Simulation summary

AlCe3 (Pm-3m)
functional: r2SCAN
unscreened plasma energy of free electrons: 2.96 eV
lowest plasmon: 11.20 eV
plasmonic quality −ε1/ε2 at 633 nm: 0.36
sunlight absorbed by an opaque piece: 34 %
daylight through a 10 nm film: 17 %
mean interband ε2 from 800 to 2500 nm: 59

V4CaO10(102) (Aem2), outermost layer half a plane of O, subsurface VO and O and, on the other side, outermost layer O, subsurface O, O, V, V, half a plane of O and O
functional: r2SCAN
mean surface energy: 0.54 J/m²
mean tensile surface stress averaged over directions: 0.2 N/m

Cu2Ho2O2SeS (P4mm)
functional: r2SCAN
hole mass (in the ab plane): 0.70 m_e
hole mass (along c): 3.2 m_e

LiClO2 (P4_2/ncm)
functional: r2SCAN with spin–orbit coupling
valence spin splitting: 0.00 meV
valence spin splitting coefficient α: 0.00 eV Å
conduction spin splitting: 0.00 meV
conduction spin splitting coefficient α: 0.00 eV Å

Tl4Si5O12 (C2/c)
functional: r2SCAN with spin–orbit coupling
valence spin splitting: 0.00 meV
valence spin splitting coefficient α: 0.00 eV Å
conduction spin splitting: 0.00 meV
conduction spin splitting coefficient α: 0.00 eV Å

Ba2GeSe4 (P2_1/m)
functional: r2SCAN+rVV10
mean on site force constant (Ba): 57 N/m
mean on site force constant (Ge): 227 N/m
mean on site force constant (Se): 96 N/m

T′-CuPr2O4, at 300 K
functional: r2SCAN
cubic forces at classical thermal displacements percent of harmonic: 16
four phonon percent of heat carrying phonons scattering: 7
tunnelling percent of conductivity: 4

TiMnCsS3 (P-1)
functional: r2SCAN
magnetic moment: 0.00 μB per atom

Cmcm CaTi2O4(001) deposited on Cmcm CrB(010)
functional: r2SCAN+rVV10
work of separation: 3.41 J/m²
shortest distance across: 1.91 Å
contact potential: -1.38 eV

SnSb3Se6 (P21/m)
functional: r2SCAN+rVV10
plasma frequency: 1.37 eV
rms Fermi velocity: 2.65 ×10⁵ m/s
resistivity times mean free path: 75.0 ×10⁻¹⁶ Ω m²
lowest plasma frequency: 0.80 eV
highest plasma frequency: 1.81 eV
resistivity times mean free path along best axis: 46.4 ×10⁻¹⁶ Ω m²

Si42.86N57.14 glass (at.%), As_N center
functional: HSE06
remark: this method missed its lab check in oxides; a learned potential made the glass; only 3 of 6 sites gave a value
standard deviation over sites of the vertical level above valence band (charge 0 to +1): 0.12 eV

CsO4Br (F-43m)
functional: LDA
bulk modulus: 26 GPa

TiHf3O8 (P-1)
functional: r2SCAN
Frohlich coupling (hole): 3.7
Frohlich coupling (electron): 6.6

Mg3Ag2Zn (P4/mmm)
functional: r2SCAN
interband ε2 (0.5 eV): 49
interband ε2 (0.75 eV): 26
interband ε2 (1 eV): 33
interband ε2 (1.25 eV): 31
interband ε2 (1.5 eV): 30
interband ε2 (2 eV): 17

SrBa3S4 (Cmmm)
functional: r2SCAN+rVV10
electron effective mass: 0.47 electron masses

R-3m B13C2(0001) deposited on Pnnm FeSe2(001)
functional: r2SCAN+rVV10
shortest distance across: 1.79 Å

Al2GeTe (I-42d)
functional: r2SCAN and r2SCAN+rVV10
refractive indices for light polarised (across c): 3.174
refractive indices for light polarised (along c): 3.151

NaF5 (I41/amd)
functional: r2SCAN
onset of strong absorption (10 per μm): 1.309 eV
reflectance at 589 nm: 62.59 %
refractive index at 589 nm: 1.450
extinction coefficient at 589 nm: 3.082
refractive index at 193 nm: 0.831
extinction coefficient at 193 nm: 0.073

Ni4CaO8 (R-3m), +1.5% biaxial strain in the (0001) plane, other dimensions held
functional: r2SCAN
magnetic moment: 0.15 μB per atom

AgFr2As (Cmcm)
functional: r2SCAN+rVV10
distance to the next valence band: 0.50 eV

Ti2AgLa5O7S5 (Pnma)
functional: r2SCAN
distance to the next valence band: 0.00 eV

MoZr2Mg (P4/mmm)
functional: r2SCAN
formation energy: -0.01 eV per atom

CsSrSbBr6 (P312), (11-20) surface, 3.8 Å film
functional: vdW-DF2
remark: doubtful: the cells may differ in a second way, such as a distortion that only some of them made, so their differences needn't come from the stated change
surface electron affinity: 4.35 eV

Ga2ZnAg5 (Immm)
functional: r2SCAN
resistivity times mean free path along worst axis: 16.0 ×10⁻¹⁶ Ω m²